Computed values

NiCl2 (nickelous chloride) [#227]
functional: r²SCAN+U+rVV10
largest atomic magnetic moment: 1.67 μB
μ_0M_s: 0.39 T
energy of the lowest non-ferromagnetic order relative to the ferromagnetic state: 2.8 meV per magnetic atom
expt.: NiCl2 (CdCl2 type, R-3m): ordered moment = 2.11 μB (for Ni)

BaDy2NiO5 [Immm]
functional: r²SCAN+U
remark: 4f moments left out
largest atomic magnetic moment: 1.60 μB
μ_0M_s: 0.00 T
energy of the lowest non-ferromagnetic order relative to the ferromagnetic state: -58 meV per magnetic atom